DFT results

MACE-MPA-0 (machine-learned potential) gives orthorhombic In1 Lu1 O3 (Imma) a unit cell volume of 268.7 Å³, a number of atoms in the cell of 20 and a volume per atom of 13.43 Å³.
r2SCAN meta-GGA gives monoclinic As8 Co1 Os3 (C2/m) a unit cell volume (Z = 2) of 403.0 Å³ and a volume per atom of 16.79 Å³.
GGA-PBEsol predicts that rhombohedral C4 Mo1 Ti3 (R-3m) has a unit cell volume (hexagonal axes) of 238.4 Å³ and a number of atoms in the cell of 24.
PET-OMat-S (machine-learned potential) gives chalcopyrite In0.5Ga0.5P (I-42d) a unit cell volume of 375.5 Å³ and a number of atoms in the cell of 16.
SevenNet-0 (machine-learned potential) gives Sr2ScNbO6 (P21/c) a unit cell volume (Z = 2) of 270.2 Å³.
Stillinger-Weber (force field) predicts that trigonal Hg1 S1 Se1 Zn1 (P3m1) has a unit cell volume of 96.04 Å³, a number of formula units Z of 1 and a volume per atom of 24.01 Å³.
WC predicts that tetragonal O2 Pb1 Sr1 (P4/mmm) has a unit cell volume (Z = 1) of 68.91 Å³.
PET-OMAD-S (machine-learned potential) gives rhombohedral tin (R-3) a unit cell volume (hexagonal axes) of 733.0 Å³ and a number of atoms in the cell of 24.
r2SCAN+rVV10 predicts that monoclinic C3 Sn1 Sr2 (P21/m) has a unit cell volume of 1092 Å³ and a number of formula units Z of 8.
GGA-PBEsol gives fergusonite lanthanum niobate (C2/c) a unit cell volume (24 atoms) of 325.9 Å³ and a volume per atom of 13.58 Å³.
r2SCAN+rVV10 gives tetragonal N2 Sn1 Sr1 (I-42d) a unit cell volume of 267.8 Å³, a number of formula units Z of 4 and a volume per atom of 16.74 Å³.
r2SCAN meta-GGA gives rhombohedral Cs1 F8 K3 Rb4 (R-3m) a unit cell volume (hexagonal axes) of 1043 Å³, a number of formula units Z of 3 and a volume per atom of 21.72 Å³.
r2SCAN+U+rVV10 predicts that monoclinic Br8 Ga2 Mn3 (C2/m) has a unit cell volume of 767.5 Å³ and a number of atoms in the cell of 26.
HSE06+D3(BJ) gives rhombohedral Nb1 S6 Sn2 (R-3) a unit cell volume (hexagonal axes) of 572.1 Å³ and a number of formula units Z of 3.
rev-vdW-DF2 predicts that CdI2-type hafnium diselenide has a unit cell volume (3 atoms) of 74.67 Å³.
PBE+D3 gives tetragonal ordered RbI0.5Cl0.5 (P4/mmm) a unit cell volume of 183.7 Å³ and a number of atoms in the cell of 4.
r2SCAN+rVV10 gives monoclinic As1 Bi1 O2 Po1 (P21/c) a unit cell volume (Z = 4) of 437.6 Å³ and a volume per atom of 21.88 Å³.
r2SCAN+rVV10 predicts that tetragonal Ba1 F1 Pd2 Sb1 (P4/nmm) has a unit cell volume of 227.4 Å³, a number of formula units Z of 2 and a volume per atom of 22.74 Å³.
GGA-PBEsol predicts that orthorhombic In1 Pd2 Sr1 (Pmma) has a unit cell volume of 176.4 Å³, a number of atoms in the cell of 8 and a volume per atom of 22.05 Å³.
PET-OMAD-S (machine-learned potential) predicts that tetragonal In2 Sb1 Te1 (P4/mmm) has a unit cell volume of 112.4 Å³, a number of formula units Z of 1 and a volume per atom of 28.11 Å³.
HSE06 hybrid DFT predicts that zinc aluminate spinel (Fd-3m) has a unit cell volume of 529.2 Å³ and a number of formula units Z of 8.
PET-OMat-S (machine-learned potential) predicts that tetragonal CLLC (I4/mmm) has a unit cell volume (Z = 2) of 637.7 Å³.
r2SCAN meta-GGA predicts that monoclinic Fe2 O3 Rb4 (C2/m) has a unit cell volume of 440.8 Å³ and a number of atoms in the cell of 18.
GGA-PBEsol predicts that La2CuPd5Al (Cm) has a unit cell volume of 328.3 Å³, a number of atoms in the cell of 18 and a volume per atom of 18.24 Å³.
PBE+D3(BJ) predicts that monoclinic Cd1 O6 Sn5 (Cm) has a unit cell volume of 416.6 Å³, a number of atoms in the cell of 24 and a volume per atom of 17.36 Å³.
GGA-PBEsol gives trigonal Ge4 Si1 Sn7 (P3m1) a unit cell volume (Z = 1) of 353.1 Å³ and a volume per atom of 29.43 Å³.
GGA-PBEsol predicts that trigonal ordered Cd0.5Zn0.5S (P3m1) has a unit cell volume of 87.70 Å³, a number of atoms in the cell of 4 and a volume per atom of 21.93 Å³.
r2SCAN meta-GGA gives RuGe (Pm-3m) a unit cell volume of 27.28 Å³, a number of atoms in the cell of 2 and a volume per atom of 13.64 Å³.
GGA-PBE predicts that cubic F3 Li1 Zn1 (Pm-3m) has a unit cell volume (5 atoms) of 48.07 Å³ and a volume per atom of 9.614 Å³.
r2SCAN meta-GGA gives ZnB4O7 (Cmcm) a unit cell volume (48 atoms) of 361.9 Å³.
EAM (force field) predicts that hexagonal Al1 Co3 Zr2 (P63/mmc) has a unit cell volume (12 atoms) of 180.9 Å³.
GGA-PBE predicts that monoclinic Al1 Co2 Cu1 O4 (C2/m) has a unit cell volume (16 atoms) of 165.6 Å³ and a volume per atom of 10.35 Å³.